{"formula": "orthorhombic Mg3Cu5", "sg": "#65", "xc": "r²SCAN", "energy above the hull (EAH) [meV per atom]": 116, "cohesive energy of the solid [eV atom⁻¹]": 3.08, "density of states at the Fermi energy [per eV per atom]": 0.30, "unrenormalised electronic heat capacity coefficient [mJ/(mol K²)]": 5.68, "crystal density [g cm⁻³]": 5.78}
{"formula": "orthorhombic WTe2I", "sg": "#59", "xc": "r²SCAN+rVV10", "energy above the hull (EAH) [meV per atom]": 74, "cohesive energy of the solid [eV atom⁻¹]": 3.78, "density of states at the Fermi energy [per eV per atom]": 0.36, "unrenormalised electronic heat capacity coefficient [mJ/(mol K²)]": 3.36, "crystal density [g cm⁻³]": 7.91, "spin-orbit-corrected formation energy per atom [eV atom⁻¹]": -0.059}
{"formula": "orthorhombic Ni14CuIn", "sg": "#38", "xc": "r²SCAN", "energy above the hull (EAH) [meV per atom]": 80, "cohesive energy of the solid [eV atom⁻¹]": 4.41, "density of states at the Fermi energy [per eV per atom]": 1.10, "unrenormalised electronic heat capacity coefficient [mJ/(mol K²)]": 41.6, "crystal density [g cm⁻³]": 9.31}
{"formula": "rhombohedral BaMn4Se8", "sg": "#166", "xc": "r²SCAN+rVV10", "energy above the hull (EAH) [meV per atom]": 74, "cohesive energy of the solid [eV atom⁻¹]": 3.82, "density of states at the Fermi energy [per eV per atom]": 0.63, "unrenormalised electronic heat capacity coefficient [mJ/(mol K²)]": 19.2, "crystal density [g cm⁻³]": 4.62}
{"formula": "ZrCuAl", "sg": "P-62m", "xc": "r²SCAN", "energy above the hull (EAH) [meV per atom]": 0.0, "cohesive energy of the solid [eV atom⁻¹]": 4.87, "density of states at the Fermi energy [per eV per atom]": 0.36, "unrenormalised electronic heat capacity coefficient [mJ/(mol K²)]": 2.55, "crystal density [g cm⁻³]": 6.10}
{"formula": "hexagonal Ta6NiAl2", "sg": "#189", "xc": "r²SCAN", "energy above the hull (EAH) [meV per atom]": 75, "cohesive energy of the solid [eV atom⁻¹]": 6.83, "density of states at the Fermi energy [per eV per atom]": 0.54, "unrenormalised electronic heat capacity coefficient [mJ/(mol K²)]": 11.52, "crystal density [g cm⁻³]": 13.23, "spin-orbit-corrected formation energy per atom [eV atom⁻¹]": -0.220}
{"formula": "tetragonal BaCaMg", "sg": "#129", "xc": "r²SCAN", "energy above the hull (EAH) [meV per atom]": 67, "cohesive energy of the solid [eV atom⁻¹]": 1.94, "density of states at the Fermi energy [per eV per atom]": 0.86, "unrenormalised electronic heat capacity coefficient [mJ/(mol K²)]": 6.09, "crystal density [g cm⁻³]": 2.46}
{"formula": "orthorhombic V3Fe5", "sg": "#65", "xc": "r²SCAN", "energy above the hull (EAH) [meV per atom]": 47, "cohesive energy of the solid [eV atom⁻¹]": 4.74, "density of states at the Fermi energy [per eV per atom]": 0.61, "unrenormalised electronic heat capacity coefficient [mJ/(mol K²)]": 11.44, "crystal density [g cm⁻³]": 7.28}
{"formula": "Ta3WRu", "sg": "Cmcm", "xc": "r²SCAN", "energy above the hull (EAH) [meV per atom]": 0.0, "cohesive energy of the solid [eV atom⁻¹]": 7.93, "density of states at the Fermi energy [per eV per atom]": 0.28, "unrenormalised electronic heat capacity coefficient [mJ/(mol K²)]": 3.25, "crystal density [g cm⁻³]": 16.58, "spin-orbit-corrected formation energy per atom [eV atom⁻¹]": -0.307}
{"formula": "orthorhombic Pd3S", "sg": "#63", "measured": "Pd3S (Ama2): density 9.58 g/cm³ (single crystal)", "xc": "r²SCAN", "energy above the hull (EAH) [meV per atom]": 0.0, "cohesive energy of the solid [eV atom⁻¹]": 4.08, "density of states at the Fermi energy [per eV per atom]": 0.25, "unrenormalised electronic heat capacity coefficient [mJ/(mol K²)]": 2.32, "crystal density [g cm⁻³]": 9.24}
{"formula": "tetragonal Hf2MoAl", "sg": "#123", "xc": "r²SCAN", "energy above the hull (EAH) [meV per atom]": 0.0, "cohesive energy of the solid [eV atom⁻¹]": 5.81, "density of states at the Fermi energy [per eV per atom]": 0.51, "unrenormalised electronic heat capacity coefficient [mJ/(mol K²)]": 4.84, "crystal density [g cm⁻³]": 10.72, "spin-orbit-corrected formation energy per atom [eV atom⁻¹]": -0.328}
{"formula": "PdSnTe", "sg": "P213", "xc": "r²SCAN", "energy above the hull (EAH) [meV per atom]": 30, "cohesive energy of the solid [eV atom⁻¹]": 3.63, "density of states at the Fermi energy [per eV per atom]": 0.25, "unrenormalised electronic heat capacity coefficient [mJ/(mol K²)]": 1.80, "crystal density [g cm⁻³]": 8.26, "spin-orbit-corrected formation energy per atom [eV atom⁻¹]": -0.411}
{"formula": "tetragonal LaFeSi", "sg": "#129", "xc": "r²SCAN", "energy above the hull (EAH) [meV per atom]": 62, "cohesive energy of the solid [eV atom⁻¹]": 4.90, "density of states at the Fermi energy [per eV per atom]": 0.74, "unrenormalised electronic heat capacity coefficient [mJ/(mol K²)]": 5.22, "crystal density [g cm⁻³]": 5.97}
{"formula": "SrAg2Ga2", "sg": "P4/nmm", "xc": "r²SCAN", "energy above the hull (EAH) [meV per atom]": 52, "cohesive energy of the solid [eV atom⁻¹]": 2.95, "density of states at the Fermi energy [per eV per atom]": 0.46, "unrenormalised electronic heat capacity coefficient [mJ/(mol K²)]": 5.45, "crystal density [g cm⁻³]": 6.73}
{"formula": "orthorhombic Au8In2Sn", "sg": "#71", "xc": "r²SCAN", "energy above the hull (EAH) [meV per atom]": 36, "cohesive energy of the solid [eV atom⁻¹]": 3.32, "density of states at the Fermi energy [per eV per atom]": 0.28, "unrenormalised electronic heat capacity coefficient [mJ/(mol K²)]": 7.4, "crystal density [g cm⁻³]": 14.85, "spin-orbit-corrected formation energy per atom [eV atom⁻¹]": -0.093}
{"formula": "tetragonal VCr4Al", "sg": "#123", "xc": "r²SCAN", "energy above the hull (EAH) [meV per atom]": 65, "cohesive energy of the solid [eV atom⁻¹]": 3.76, "density of states at the Fermi energy [per eV per atom]": 0.51, "unrenormalised electronic heat capacity coefficient [mJ/(mol K²)]": 7.20, "crystal density [g cm⁻³]": 5.95}
{"formula": "monoclinic Sr3Pt3Ga", "sg": "#12", "xc": "r²SCAN", "energy above the hull (EAH) [meV per atom]": 34, "cohesive energy of the solid [eV atom⁻¹]": 4.51, "density of states at the Fermi energy [per eV per atom]": 0.37, "unrenormalised electronic heat capacity coefficient [mJ/(mol K²)]": 6.02, "crystal density [g cm⁻³]": 8.77, "spin-orbit-corrected formation energy per atom [eV atom⁻¹]": -0.856}
{"formula": "orthorhombic La2Se5", "sg": "#63", "xc": "r²SCAN+rVV10", "energy above the hull (EAH) [meV per atom]": 67, "cohesive energy of the solid [eV atom⁻¹]": 4.82, "density of states at the Fermi energy [per eV per atom]": 0.16, "unrenormalised electronic heat capacity coefficient [mJ/(mol K²)]": 2.59, "crystal density [g cm⁻³]": 6.25}
{"formula": "tetragonal Ba2Au7As", "sg": "#115", "xc": "r²SCAN", "energy above the hull (EAH) [meV per atom]": 107, "cohesive energy of the solid [eV atom⁻¹]": 3.60, "density of states at the Fermi energy [per eV per atom]": 0.27, "unrenormalised electronic heat capacity coefficient [mJ/(mol K²)]": 6.5, "crystal density [g cm⁻³]": 11.7, "spin-orbit-corrected formation energy per atom [eV atom⁻¹]": -0.506}
{"formula": "UMnGa5", "sg": "P4/mmm", "xc": "r²SCAN", "energy above the hull (EAH) [meV per atom]": 0.0, "cohesive energy of the solid [eV atom⁻¹]": 3.60, "density of states at the Fermi energy [per eV per atom]": 0.40, "unrenormalised electronic heat capacity coefficient [mJ/(mol K²)]": 6.58, "crystal density [g cm⁻³]": 8.31, "spin-orbit-corrected formation energy per atom [eV atom⁻¹]": -0.326}
{"formula": "cubic Rh2FeAl", "sg": "#225", "xc": "r²SCAN", "energy above the hull (EAH) [meV per atom]": 0.0, "cohesive energy of the solid [eV atom⁻¹]": 5.51, "density of states at the Fermi energy [per eV per atom]": 0.95, "unrenormalised electronic heat capacity coefficient [mJ/(mol K²)]": 8.96, "crystal density [g cm⁻³]": 8.99}
{"formula": "Ni8SnAs2", "sg": "P-1", "xc": "r²SCAN", "energy above the hull (EAH) [meV per atom]": 34, "cohesive energy of the solid [eV atom⁻¹]": 4.36, "density of states at the Fermi energy [per eV per atom]": 0.56, "unrenormalised electronic heat capacity coefficient [mJ/(mol K²)]": 14.5, "crystal density [g cm⁻³]": 9.15, "spin-orbit-corrected formation energy per atom [eV atom⁻¹]": -0.158}
{"formula": "WNi4Cu", "sg": "C2/m", "xc": "r²SCAN", "energy above the hull (EAH) [meV per atom]": 91, "cohesive energy of the solid [eV atom⁻¹]": 5.04, "density of states at the Fermi energy [per eV per atom]": 0.84, "unrenormalised electronic heat capacity coefficient [mJ/(mol K²)]": 11.88, "crystal density [g cm⁻³]": 11.69, "spin-orbit-corrected formation energy per atom [eV atom⁻¹]": 0.043}
{"formula": "orthorhombic Ti3Ir4Zn", "sg": "#51", "xc": "r²SCAN", "energy above the hull (EAH) [meV per atom]": 57, "cohesive energy of the solid [eV atom⁻¹]": 6.32, "density of states at the Fermi energy [per eV per atom]": 0.76, "unrenormalised electronic heat capacity coefficient [mJ/(mol K²)]": 14.40, "crystal density [g cm⁻³]": 13.95, "spin-orbit-corrected formation energy per atom [eV atom⁻¹]": -0.809}